AmS3 (P21/m) was studied in r²SCAN+rVV10, where its size of the spin moment per americium atom with spin-orbit interaction included equals 5.44 μB and its size of the spin moment per sulfur atom with spin-orbit interaction included equals 0.16 μB. Within r²SCAN, trigonal neptunium americium oxide (NpAm₂O₆) (P3̄m1, trigonal) is found to have a size of the spin moment per neptunium atom with spin-orbit interaction included of 2.10 μB, a size of the spin moment per americium atom with spin-orbit interaction included of 4.80 μB and a total spin magnetic moment with spin-orbit coupling of 12.55 μB per formula unit. trigonal rubidium manganese neptunium oxide (RbMnNpO₆) (P312, trigonal) was studied in r²SCAN+U, where its size of the spin moment per manganese atom with spin-orbit interaction included equals 2.57 μB and its total spin magnetic moment with spin-orbit coupling equals 3.00 μB per formula unit. Within r²SCAN, Ba3CuOs2O9 (C2/m) is found to have a size of the spin moment per copper atom with spin-orbit interaction included of 0.57 μB and a size of the spin moment per osmium atom with spin-orbit interaction included of 1.04 μB. tetragonal Co-Ir compound Co₃Ir (I4/mmm, tetragonal) was studied in r²SCAN, where its size of the spin moment per cobalt atom with spin-orbit interaction included equals 2.07 μB, its size of the spin moment per iridium atom with spin-orbit interaction included equals 0.79 μB and its total spin magnetic moment with spin-orbit coupling equals 6.71 μB per formula unit. FeAmO3 (Pnma) was studied in r²SCAN+U, where its size of the spin moment per iron atom with spin-orbit interaction included equals 3.91 μB, its size of the spin moment per americium atom with spin-orbit interaction included equals 5.24 μB and its total spin magnetic moment with spin-orbit coupling equals 5.83 μB per formula unit. Within r²SCAN+U, cubic plutonium fluoride (Pu₃F₈) (Pm3̄m, cubic) is found to have a size of the spin moment per plutonium atom with spin-orbit interaction included of 4.60 μB and a total spin magnetic moment with spin-orbit coupling of 15.59 μB per formula unit. K2PuSbTe4 (P2/m) was studied in r²SCAN+rVV10, where its size of the spin moment per plutonium atom with spin-orbit interaction included equals 4.77 μB and its total spin magnetic moment with spin-orbit coupling equals 4.86 μB per formula unit. tetragonal Ti-V-Bi compound Ti₁₀VBi₅ (I422, tetragonal) was studied in r²SCAN, where its size of the spin moment per vanadium atom with spin-orbit interaction included equals 1.53 μB. Within r²SCAN, rhombohedral lithium strontium platinum oxide (LiSr₃PtO₆) (R3̄c, rhombohedral) is found to have a size of the spin moment per platinum atom with spin-orbit interaction included of 0.19 μB and a total spin magnetic moment with spin-orbit coupling of 0.56 μB per formula unit. Within r²SCAN, rhombohedral lead manganese indium sulfide (PbMnIn₄S₈) (R3m, rhombohedral) is found to have a size of the spin moment per manganese atom with spin-orbit interaction included of 4.23 μB. Within r²SCAN, La2TiIr4P3 (P-4m2) is found to have a size of the spin moment per titanium atom with spin-orbit interaction included of 0.00 μB. Within r²SCAN, tetragonal Mg-Ni-Pt compound MgNiPt₆ (P4/mmm, tetragonal) is found to have a size of the spin moment per nickel atom with spin-orbit interaction included of 0.98 μB. RhPt12Cu3 (P4/mmm) was studied in r²SCAN, where its size of the spin moment per rhodium atom with spin-orbit interaction included equals 0.83 μB and its total spin magnetic moment with spin-orbit coupling equals 1.87 μB per formula unit. Within r²SCAN+U+rVV10, triclinic rubidium copper gold chloride (RbCuAuCl₆) (P1, triclinic) is found to have a size of the spin moment per copper atom with spin-orbit interaction included of 0.56 μB and a total spin magnetic moment with spin-orbit coupling of 1.00 μB per formula unit. Within r²SCAN+rVV10, monoclinic potassium actinium neptunium sulfide (K₃AcNp₂S₆) (C2/m, monoclinic) is found to have a size of the spin moment per neptunium atom with spin-orbit interaction included of 3.52 μB and a total spin magnetic moment with spin-orbit coupling of 7.74 μB per formula unit. monoclinic In₂UI₄Cl₂ (C2/m, monoclinic) was studied in r²SCAN+rVV10, where its size of the spin moment per uranium atom with spin-orbit interaction included equals 1.77 μB and its total spin magnetic moment with spin-orbit coupling equals 1.91 μB per formula unit. monoclinic sodium plutonium iodide (Na₃PuI₆) (C2, monoclinic) was studied in r²SCAN+U, where its size of the spin moment per plutonium atom with spin-orbit interaction included equals 4.76 μB and its total spin magnetic moment with spin-orbit coupling equals 4.86 μB per formula unit. RbTl2CeCl6 (P21/c) was studied in r²SCAN+U, where its size of the spin moment per cerium atom with spin-orbit interaction included equals 0.98 μB and its total spin magnetic moment with spin-orbit coupling equals 0.99 μB per formula unit. Within r²SCAN+rVV10, Cs2HgU2Te6 (C2/m) is found to have a size of the spin moment per uranium atom with spin-orbit interaction included of 2.07 μB and a total spin magnetic moment with spin-orbit coupling of 3.83 μB per formula unit. monoclinic francium manganese chloride (Fr₂Mn₃Cl₈) (C2/m, monoclinic) was studied in r²SCAN+U+rVV10, where its size of the spin moment per manganese atom with spin-orbit interaction included equals 4.49 μB. tetragonal gadolinium osmium silicide (GdOs₂Si₂) (I4/mmm, tetragonal) was studied in r²SCAN, where its size of the spin moment per gadolinium atom with spin-orbit interaction included equals 7.07 μB and its total spin magnetic moment with spin-orbit coupling equals 7.19 μB per formula unit. Within r²SCAN+U, monoclinic sodium uranium titanium oxide (NaUTiO₅) (C2/c, monoclinic) is found to have a size of the spin moment per uranium atom with spin-orbit interaction included of 0.83 μB. Within r²SCAN+rVV10, Tl3Bi2CrTe6 (C2/m) is found to have a size of the spin moment per chromium atom with spin-orbit interaction included of 3.25 μB and a total spin magnetic moment with spin-orbit coupling of 2.99 μB per formula unit.